## zinc-blende ZnS [F-43m]
r2SCAN results
cell volume V: 156.6 Å³
number of formula units Z: 4

## tetragonal aluminum arsenate (AlAsO4) [I-4, tetragonal]
HSE06 results
conventional cell volume (12 atoms): 201.8 Å³
volume per atom: 16.81 Å³

## HfMnCo2 [Fm-3m]
r2SCAN results
cell volume: 220.3 Å³
number of formula units Z: 4

## trigonal NbVN2 [P3m1, trigonal]
rVV10 results
volume of the conventional unit cell (Z = 1): 48.90 Å³

## tetragonal CuIn3Sb2Te2 [P-4m2, tetragonal]
r2SCAN+rVV10 results
cell volume V: 257.9 Å³
number of atoms in the cell: 8
volume per atom: 32.24 Å³

## orthorhombic YScAl2N4 [Pmm2, orthorhombic]
PET-OMat-S (machine-learned potential) results
conventional cell volume (8 atoms): 87.38 Å³

## Sc5Al3 [I4/mmm]
r2SCAN+rVV10 results
unit-cell volume: 327.5 Å³
number of atoms in the cell: 16

## orthorhombic MnFe5Si4 [Cmcm, orthorhombic]
r2SCAN results
unit-cell volume (80 atoms): 955.2 Å³
volume per atom: 11.94 Å³

## orthorhombic ordered K0.5Rb0.5MgAgTe2 [C222, orthorhombic]
SevenNet-l3i5+D3(BJ) (machine-learned potential) results
cell volume V (20 atoms): 603.1 Å³

## monoclinic AlGaO3 [Cm, monoclinic]
PBE results
conventional cell volume (Z = 4): 206.4 Å³
volume per atom: 10.32 Å³

## hexagonal Hf6ZnIn2 [P-62m, hexagonal]
r2SCAN results
volume of the conventional unit cell: 191.2 Å³
number of atoms in the cell: 9

## Sr2TiSnO6 [P4/mcc]
PBEsol results
unit cell volume (Z = 2): 249.8 Å³

## TiHfS2Se2 [P2/m]
PBE+D3(BJ) results
cell volume V (6 atoms): 126.8 Å³

## triclinic AuCu2GeTe4 [P1, triclinic]
SevenNet-0 (machine-learned potential) results
unit cell volume (Z = 2): 450.9 Å³

## tetragonal ZrWAg [P4/nmm, tetragonal]
PBEsol results
conventional cell volume (Z = 2): 106.9 Å³

## monoclinic ordered Zr0.5Ti0.5Sb [P21, monoclinic]
PBEsol results
volume of the unit cell (8 atoms): 165.4 Å³

## GaB5N3Sb3 [C2]
PET-OMAD-S+D3(BJ) (machine-learned potential) results
conventional cell volume: 414.0 Å³
number of atoms in the cell: 24
volume per atom: 17.25 Å³

## orthorhombic Hf2N2O [Cmc21, orthorhombic]
PBE results
conventional cell volume: 406.4 Å³
number of atoms in the cell: 20

## monoclinic PbSiTe2 [Pm, monoclinic]
r2SCAN+rVV10 results
conventional cell volume (Z = 1): 126.1 Å³

## trigonal SrAl2Si2 [P-3m1, trigonal]
r2SCAN results
volume of the unit cell: 113.2 Å³
number of formula units Z: 1

## hexagonal HfMoN2 [P-6m2, hexagonal]
PBEsol results
unit-cell volume: 42.81 Å³
number of atoms in the cell: 4
volume per atom: 10.70 Å³

## orthorhombic europium(III) fluoride
PBE0 results
unit cell volume (16 atoms): 205.3 Å³

## A15 Mo3Ir
revTPSS results
volume of the unit cell: 121.1 Å³
number of atoms in the cell: 8

## YVSe4 [I41/a]
PBEsol results
cell volume: 580.3 Å³
number of atoms in the cell: 24

## SmDyCrSi2 [C2/m]
PBE results
unit-cell volume: 413.4 Å³
number of formula units Z: 4
volume per atom: 20.67 Å³

## Mg4AgCu [I422]
PET-OMat-S (machine-learned potential) results
cell volume: 233.7 Å³
number of atoms in the cell: 12

## tetragonal YAu2Be2 [P4/nmm, tetragonal]
PBEsol results
unit-cell volume (Z = 2): 159.1 Å³

## monoclinic Mg2NiNb2O8 [C2/c, monoclinic]
r2SCAN+U results
unit cell volume (52 atoms): 568.4 Å³
volume per atom: 10.93 Å³

## tetragonal Ba4PdGa4 [P42/nmc, tetragonal]
r2SCAN results
volume of the conventional unit cell: 582.1 Å³
number of formula units Z: 2

## fcc cobalt
LDA results
volume of the conventional unit cell (4 atoms): 40.56 Å³
volume per atom: 10.14 Å³

## monoclinic glycine silver nitrate (C2H5AgN2O5) [P21/c, monoclinic]
r2SCAN+rVV10 results
cell volume (Z = 4): 543.0 Å³

## monoclinic B4NP2As [Pm, monoclinic]
GFN1-xTB (tight binding) results
volume of the unit cell (Z = 1): 85.23 Å³
volume per atom: 10.65 Å³